First-principles data

Within MACE-MPA-0 (machine-learned potential), N2 Ta1 Ti1 [P-6] is found to have a conventional cell volume of 128.8 Å³ and a number of formula units Z of 3. Cd1 Mg1 Zr1 [P4/nmm] was studied in r²SCAN+SOC, where its unit cell volume equals 130.0 Å³ and its number of atoms in the cell equals 6. Within TPSS, N4 Ta1 V1 Zr2 [P3m1] is found to have a volume of the conventional unit cell of 87.09 Å³ and a number of formula units Z of 1. Within MACE-MPA-0 (machine-learned potential), In1 Pd1 Tb1 [P-62m] is found to have a cell volume (9 atoms) of 201.7 Å³. rhombohedral KNbO3 was studied in r2SCAN, where its unit cell volume (hexagonal axes) equals 195.2 Å³ and its number of formula units Z equals 3. Within PBEsol, cubic PbTiO3 [Pm-3m] is found to have a conventional cell volume of 60.21 Å³ and a number of formula units Z of 1. Br6 Ca2 In1 Na1 [R3] was studied in PBEsol, where its unit cell volume (hexagonal axes, 30 atoms) equals 969.7 Å³. Mo3 S1 Se3 Te2 [Cm] was studied in PBE+D3(BJ), where its unit cell volume equals 379.2 Å³, its number of formula units Z equals 2 and its volume per atom equals 21.07 Å³. Within PBEsol, Ag2 S2 Sn1 Te2 Zn1 [Aem2] is found to have a unit-cell volume of 846.2 Å³ and a number of atoms in the cell of 32. MoPd3 [I4/mmm] was studied in r2SCAN, where its unit-cell volume equals 119.2 Å³ and its number of atoms in the cell equals 8. Li2 Se2 Sr1 [P-3m1] was studied in PBEsol+D3(BJ), where its conventional cell volume (Z = 1) equals 108.0 Å³. Within PET-OMat-S (machine-learned potential), Ti2In2N [R-3m] is found to have a cell volume V (hexagonal axes, Z = 3) of 252.6 Å³. Fe1 Pd1 Sb4 [P21/c] was studied in MACE-MPA-0 (machine-learned potential), where its unit cell volume equals 262.1 Å³ and its number of atoms in the cell equals 12. double perovskite Ba2MgWO6 [Fm-3m] was studied in r²SCAN0, where its unit cell volume equals 525.6 Å³ and its number of atoms in the cell equals 40. Within r2SCAN, defect stannite ZnGa2Se4 is found to have a unit cell volume (14 atoms) of 336.6 Å³ and a volume per atom of 24.04 Å³. MgYZnGa [F-43m] was studied in PET-MAD-S 1.6 (machine-learned potential), where its volume of the unit cell (16 atoms) equals 319.5 Å³. O1 Te1 U1 [P4/nmm] was studied in PBEsol, where its volume of the conventional unit cell equals 114.4 Å³ and its number of atoms in the cell equals 6. Co1 Cu7 Pt4 [P2/m] was studied in PBEsol, where its cell volume V equals 151.9 Å³ and its number of atoms in the cell equals 12. ZnInPSe [R3m] was studied in PET-MAD-S 1.6 (machine-learned potential), where its unit cell volume (hexagonal axes, 12 atoms) equals 292.7 Å³. Within r2SCAN, Cs3Ge [P1] is found to have a cell volume of 1345 Å³ and a number of formula units Z of 4. Within PBEsol, Ba1 O1 S1 Zn1 [Cmcm] is found to have a unit cell volume of 304.9 Å³ and a number of atoms in the cell of 16. C1 Hf2 [P-3m1] was studied in r2SCAN, where its unit cell volume equals 49.38 Å³ and its number of atoms in the cell equals 3. Within EAM (force field), Al1 Co1 Cu1 Ti1 [Pmmm] (remark: doubtful: it relaxed to a cell whose proportions differ from the given one's by over 8%) is found to have a conventional cell volume (4 atoms) of 57.24 Å³. C9H11Cu2N15 [P-1] was studied in r²SCAN+rVV10, where its cell volume (Z = 2) equals 766.6 Å³.